crystal; space group; functional; result
tin monosulfide; P4/nmm, no. 129; PBE; "unit cell volume (4 atoms) 109.6 Å³; volume per atom 27.39 Å³"
MgZr3C2N2; R-3m, no. 166; r2SCAN; "unit cell volume (hexagonal axes) 295.2 Å³; number of formula units Z 3"
Bi3Te4; R-3m, no. 166; r2SCAN+D4; unit cell volume (hexagonal axes, Z = 3) 731.0 Å³
Zn3SnTe4; I-42m, no. 121; LDA; unit cell volume (16 atoms) 494.5 Å³
Ti2Au; I4/mmm, no. 139; r2SCAN; "unit cell volume 101.9 Å³; number of atoms in the cell 6"
ZrSe2S; P2_1/m, no. 11; HSE06+D3; "unit cell volume 170.4 Å³; number of atoms in the cell 8"
La12Ru36Si23C; P-6m2, no. 187; r2SCAN; "unit cell volume 1189 Å³; number of atoms in the cell 72"
TaPtSe4; P2/m, no. 10; rev-vdW-DF2; "unit cell volume 135.5 Å³; number of formula units Z 1"